According to r²SCAN, monoclinic LaCoAg [C2/m, #12] has a magnetic moment of 0.00 μB/formula unit.
According to r²SCAN, fluorite-type AuIn$_{2}$ has a total magnetic moment of 0.00 μB/formula unit.
At the r²SCAN level, monoclinic Li$_{2}$CrVS$_{4}$ [C2/m, #12] shows a magnetic moment per formula unit of 0.00 μB.
At the TPSS level, L12 Ni$_{3}$Co [Pm-3m, #221] shows a net magnetic moment of 3.66 μB per formula unit.
At the r²SCAN level, Ti13Rh4Pt15N6 [Pm-3m] (remark: the magnetic order is undecided) shows a total spin moment per formula unit of 0.78 μB.
According to r2SCAN+rVV10, HgCrF6 [R-3] has a magnetic moment of 0.00 μB per formula unit.
At the r2SCAN+U level, Ba2Cu3F10 [C2/m] shows a magnetic moment of 0.00 μB per formula unit.
According to r²SCAN, AgInS2 [Pnma] has a total magnetic moment of 0.00 μB per formula unit.
According to r²SCAN, rhombohedral Rb$_{3}$Ba$_{7}$Ni$_{5}$Ir$_{5}$O$_{30}$ [R3m, #160] has a magnetic moment of 0.00 μB/formula unit.
According to GGA-PBEsol, cubic La$_{31}$Cr [Pm-3m, #221] has a magnetic moment per formula unit of 0.00 μB.
At the HSEsol level, hexagonal Ba$_{3}$V$_{2}$O$_{3}$S$_{4}$ [P6$_{3}$, #173] shows a magnetic moment of 2.00 μB per formula unit.
According to HSEsol, orthorhombic Ba$_{2}$ZnSb$_{2}$ [Ibam, #72] has a total magnetic moment of 0.00 μB per formula unit.
According to HSE06+D3, kesterite-type Ag2ZnGeS4 has a total spin moment of 0.00 μB per formula unit.
According to r2SCAN+U, triclinic MnSbO$_{2}$F$_{4}$ [P1, #1] has a total spin moment of 0.00 μB/formula unit.
According to r²SCAN, antifluorite K2Se [Fm-3m] has a total magnetic moment per formula unit of 0.00 μB.
At the r2SCAN+rVV10 level, monoclinic Ti$_{2}$SeS$_{2}$ [Cc, #9] (remark: the magnetic order is undecided) shows a magnetic moment of 0.00 μB per formula unit.
At the r2SCAN+rVV10 level, triclinic NbSe$_{4}$ [P-1, #2] shows a total spin moment per formula unit of 0.00 μB.
According to r²SCAN, tetragonal PrRhSi [P4/nmm, #129] (remark: doubtful: the cell isn't fully relaxed; other calculations of this phase find no net moment) has a M$_{tot}$ per f.u. of 2.49 Bohr magnetons.
According to HSE06, rhombohedral Cu$_{9}$Cd$_{3}$SnSb$_{3}$Se$_{12}$S [R3, #146] has a magnetic moment of 0.00 μB/formula unit.
According to r2SCAN+rVV10, trigonal BeSiN$_{2}$ (beryllium silicon nitride) [P-3m1, #164] has a magnetic moment per formula unit of 0.00 μB.
According to HSEsol, tetragonal BaCoGe [P4/nmm, #129] has a total spin moment per formula unit of 0.28 μB.
According to r²SCAN, tetragonal MnPt$_{7}$Sb$_{2}$ [I4/mmm, #139] has a net magnetic moment of 0.00 μB/formula unit.
At the r²SCAN level, tungsten aluminum boride MAB phase shows a total spin moment of 0.00 μB per formula unit.
At the r²SCAN level, LaAl2AmO6 [Imm2] shows a net moment of 6.0 μB/formula unit.
At the r2SCAN+rVV10 level, ZnSiAsP [I212121] shows a net moment per formula unit of 0.00 μB.
According to r²SCAN, hexagonal Ti$_{2}$Co$_{12}$P$_{7}$ [P-6, #174] has a total spin moment per formula unit of 7.42 μB.
According to r2SCAN+D4, B19 TiPd [Pmma] (remark: in its own antiferromagnetic order) has a net moment per formula unit of 0.00 μB.
At the r2SCAN+rVV10 level, tetragonal BeCdPb$_{2}$As$_{4}$ [I-42m, #121] shows a total spin moment of 0.00 μB per formula unit.
At the r²SCAN level, monoclinic RbTiO$_{2}$(OH) [Pm, #6] shows a magnetic moment of 0.00 μB/formula unit.
At the r²SCAN level, orthorhombic TcFe$_{6}$Ge [Cmmm, #65] shows a total spin moment of 16.07 μB per formula unit.
According to r2SCAN+rVV10, Mg6AlO8 [Fm-3m] (remark: the magnetic order is undecided) has a total spin moment per formula unit of 0.98 μB.
According to GGA-PBE, orthorhombic MnHfTaO$_{6}$ [Fdd2, #43] has a magnetic moment of 0.00 μB/formula unit.